Th2S3-type Ti$_2$O$_3$; Boltzmann equation in r2SCAN; share of the lattice thermal conductivity that is tunnelling between modes at 300 K by the Boltzmann equation in r2SCAN 2.13 %; ratio of the best direction's lattice thermal conductivity to the worst's at 300 K by the Boltzmann equation in r2SCAN 1.85; lattice thermal conductivity in its worst direction at 300 K by the Boltzmann equation in r2SCAN 14.12 W/(m K); mean width of the phonons, as a share of their frequency, at 300 K by the Boltzmann equation in r2SCAN 0.63 %; mean lattice thermal conductivity in r2SCAN at 300 K 18.71 W/(m K); vs expt.: Ti2O3 (corundum type, R-3c): thermal conductivity 4.4 W/(m K) (298 K, lattice part)